Computed values

Formula; Theory; Remark; Result
cubic NaF(100)/tetragonal CuInSe2(110) junction; r2SCAN+rVV10; -; "work of interfacial separation 0.235 J/m^2; minimum atom–atom distance between film and substrate 2.22 angstrom; potential step due to the interface dipole -1.50 eV"
fcc Au(111)/orthorhombic AlGaN2(010) [wurtzite (10-10)] junction; r2SCAN+rVV10; this method failed a lab check: work of separation; work of interfacial separation 1.68 J/m^2
hcp Os(10-11)/rhombohedral KBrO3(11-20) junction; r2SCAN+rVV10; this method failed a lab check: work of separation; work of interfacial separation 3.66 J/m^2
tetragonal Ga2Te5(121)/P-AuBr(001) junction; r2SCAN+rVV10; -; "work of interfacial separation 0.20 J/m^2; minimum atom–atom distance between film and substrate 3.47 angstrom; potential step due to the interface dipole 0.02 eV"
TiN(001)/MnP-type NiGe(210) interface; r2SCAN+rVV10; -; "work of separation (WoS) 1.47 J/m^2; effective work of adhesion min(W_sep, 2γ_metal) 1.47 J/m^2; wetting angle 100 deg; interfacial separation 2.46 angstrom"
rhombohedral Sr3P2O8(0001)/TiO2(101) [P42/mnm] junction; r2SCAN+rVV10; -; "work of interfacial separation 0.57 J/m^2; minimum atom–atom distance between film and substrate 2.67 angstrom; potential step due to the interface dipole -0.46 eV"
P63/mmc Ta2AlC(0001) on Fm-3m PbSe(100); r2SCAN+rVV10; this method failed a lab check: work of separation; work of interfacial separation 2.77 J/m^2
zircon-type ZrSiO4(100)/zinc-blende ZnTe(110) junction; r2SCAN+rVV10; -; "work of interfacial separation 0.73 J/m^2; minimum atom–atom distance between film and substrate 2.04 angstrom; potential step due to the interface dipole -0.19 eV"
Au(111)/C-terminated tungsten carbide-type WC(0001) interface; r2SCAN+rVV10; -; "work of separation (WoS) 2.36 J/m^2; effective work of adhesion min(W_sep, 2γ_metal) 2.36 J/m^2; wetting angle 22.4 deg; interfacial separation 2.08 angstrom"
Fm-3m MgS(100) on Pnma P2O5(100); r2SCAN+rVV10; -; "work of interfacial separation 0.26 J/m^2; minimum atom–atom distance between film and substrate 2.12 angstrom; potential step due to the interface dipole 0.61 eV"
R-3m Sb(0001) on Im-3m Cr(111); r2SCAN+rVV10; -; "work of interfacial separation 2.51 J/m^2; minimum atom–atom distance between film and substrate 2.66 angstrom; contact potential difference Φ(Sb) − Φ(Cr) 0.259 eV"
monoclinic HfZrO4(001) [ferroelectric hafnia (100)]/cubic Lu2O3(100) junction; r2SCAN+rVV10; -; "work of interfacial separation 2.08 J/m^2; minimum atom–atom distance between film and substrate 2.08 angstrom; potential step due to the interface dipole 0.17 eV"
P63mc ZnO(0001)A on F-43m GaN(111)B, fit 2; r2SCAN+rVV10; -; "work of interfacial separation 4.46 J/m^2; minimum atom–atom distance between film and substrate 1.90 angstrom; potential step due to the interface dipole -0.837 eV"
Cmc21 Zn2PN3(100) on P21 HfZrO4(10-2) [ferroelectric hafnia (210)]; r2SCAN+rVV10; -; "work of interfacial separation 1.68 J/m^2; minimum atom–atom distance between film and substrate 1.94 angstrom; potential step due to the interface dipole 0.29 eV"
orthorhombic GeAsSe(001)/trigonal Li2ZrF6(20-21) junction; r2SCAN+rVV10; -; "work of interfacial separation 0.13 J/m^2; minimum atom–atom distance between film and substrate 2.86 angstrom; potential step due to the interface dipole 0.09 eV"
I41/a CaMoO4(101) on C2/m In2Ge2O7(010); r2SCAN+rVV10; -; "work of interfacial separation 1.03 J/m^2; minimum atom–atom distance between film and substrate 2.15 angstrom; potential step due to the interface dipole -1.09 eV"
R-3m Bi(0001) on Im-3m W(111); r2SCAN+rVV10; -; "work of interfacial separation 2.26 J/m^2; minimum atom–atom distance between film and substrate 2.90 angstrom; contact potential difference Φ(Bi) − Φ(W) -0.243 eV"
orthorhombic NdRhO3(001)/tetragonal HgCdTe2(100) [zincblende (110)] junction; r2SCAN+rVV10; -; "work of interfacial separation 0.82 J/m^2; minimum atom–atom distance between film and substrate 2.17 angstrom; potential step due to the interface dipole -0.14 eV"
tetragonal ZnGeAs2(110)/cubic GaP(110) junction; r2SCAN+rVV10; -; "work of separation (WoS) 1.84 J/m^2; d_min across the interface 2.31 angstrom; interface dipole barrier -0.07 eV"
rutile RuO2(100)/A15 Nb3Te(110) junction; r2SCAN+rVV10; -; "work of interfacial separation 6.23 J/m^2; minimum atom–atom distance between film and substrate 1.99 angstrom; contact potential difference Φ(RuO2) − Φ(Nb3Te) 2.22 eV"
tetragonal TeO2(101)/chalcopyrite CuBS2(103) junction; r2SCAN+rVV10; -; "work of interfacial separation 0.48 J/m^2; minimum atom–atom distance between film and substrate 1.94 angstrom; potential step due to the interface dipole -0.77 eV"
cubic GeTe(111)/rhombohedral UO2F2(0001) junction; r2SCAN+rVV10; -; "work of interfacial separation 0.34 J/m^2; minimum atom–atom distance between film and substrate 2.79 angstrom; potential step due to the interface dipole -1.78 eV"
P-6m2 InSe(0001) on P63/mmc ScAl3C3(0001); r2SCAN+rVV10; -; "work of interfacial separation 0.87 J/m^2; minimum atom–atom distance between film and substrate 2.97 angstrom"
orthorhombic PtSi(100)/bcc Nb(110) junction; r2SCAN+rVV10; -; "work of interfacial separation 3.99 J/m^2; minimum atom–atom distance between film and substrate 2.41 angstrom; contact potential difference Φ(PtSi) − Φ(Nb) 0.40 eV"